Compound	Symmetry	System	Method	Result
Al₂Ca₃P₄	C2/c, #15	Gaᵢ defect	r2SCAN, against HSE06's band edges	donor level below the CBM 0.40 eV; acceptor ionization energy 1.53 eV; depth of the defect's deepest level from the nearer band edge 0.68 eV
defect chalcopyrite In₂Te₄Zn	-	Hᵢ defect	r2SCAN, against HSE06's band edges	donor level below the CBM 0.52 eV; acceptor ionization energy 1.17 eV; depth of the defect's deepest level from the nearer band edge 0.52 eV; formation energy of interstitial H⁺ with the Fermi level at the valence band maximum 0.79 eV
CuGaTeSe	I212121	Ti on Ga's site	r2SCAN+rVV10, against HSE06's band edges	donor level below the CBM 0.73 eV; acceptor ionization energy 1.22 eV; depth of the defect's deepest level from the nearer band edge 0.50 eV
W(N3)6	P-3	interstitial Ni	r2SCAN+rVV10, against HSE06's band edges	donor level below the CBM 1.29 eV; depth of the defect's deepest level from the nearer band edge 1.29 eV